Calculated properties

Q: What does DFT (r2SCAN) give for MgZrPt4Zn2 (space group P4/mmm)?
A: The unit cell volume (Z = 1) is 125.5 Å³.

Task: estimate the DFT (r2SCAN) result for monoclinic ZrHf2FeN5 (space group Cm, #8).
Answer: unit cell volume 1705 Å³ and number of formula units Z 16

Q: What does MACE-MPA-0 (machine-learned potential) give for TiNH (space group F-43m)?
A: The cell volume V is 96.83 Å³, the number of atoms in the cell is 12 and the volume per atom is 8.069 Å³.

Task: estimate the AM05 result for tetragonal Ga4In (space group P4/nbm, #125).
Answer: unit cell volume 202.4 Å³ and number of formula units Z 2

Task: estimate the MS-B86bl result for tetragonal Ni2CoGe (space group P4/mmm, #123).
Answer: unit cell volume (4 atoms) 44.08 Å³

Task: estimate the MACE-MPA-0 (machine-learned potential) result for rhombohedral Ni9Y2La (space group R-3m, #166).
Answer: unit cell volume (hexagonal axes) 534.3 Å³ and number of formula units Z 3

Q: What does DFT-LDA give for Zr3Nb3C4 (space group P3m1)?
A: The cell volume V is 138.7 Å³, the number of formula units Z is 1 and the volume per atom is 13.87 Å³.

Task: estimate the r2SCAN+rVV10 result for rhombohedral Sb2AsTe (space group R-3m, #166).
Answer: unit cell volume (hexagonal axes, 12 atoms) 328.1 Å³

Q: What does PET-OMat-S (machine-learned potential) give for orthorhombic SnPt6Sc8Ge (space group Fmm2, #42)?
A: The volume of the unit cell is 1247 Å³ and the number of atoms in the cell is 64.

Task: estimate the DFT (r2SCAN) result for trigonal PtFe2Mn3 (space group P3m1, #156) (remark: not the ground state).
Answer: unit cell volume (Z = 1) 85.36 Å³ and volume per atom 14.23 Å³

Q: What does hybrid DFT (HSE06) give for tetragonal Hg4MgO5 (space group I-4, #82)?
A: The volume of the unit cell (20 atoms) is 325.5 Å³ and the volume per atom is 16.27 Å³.

Task: estimate the r2SCAN+rVV10 result for NaAlGeO4 (space group I-4).
Answer: unit-cell volume 192.0 Å³, number of atoms in the cell 14 and volume per atom 13.71 Å³

Q: What does r2SCANh give for cubic magnesium silicide?
A: The conventional cell volume (Z = 4) is 253.9 Å³.

Q: What does optB86b-vdW give for tetragonal Pd5TlAs (space group P4/mmm, #123)?
A: The unit-cell volume is 115.8 Å³ and the number of atoms in the cell is 7.

Q: What does DFT (r2SCAN) give for hexagonal VAlEu3S7 (space group P6_3, #173)?
A: The unit cell volume (Z = 2) is 538.3 Å³ and the volume per atom is 22.43 Å³.

Task: estimate the MACE-MPA-0 (machine-learned potential) result for CsCl-type AgSc.
Answer: conventional cell volume (2 atoms) 40.89 Å³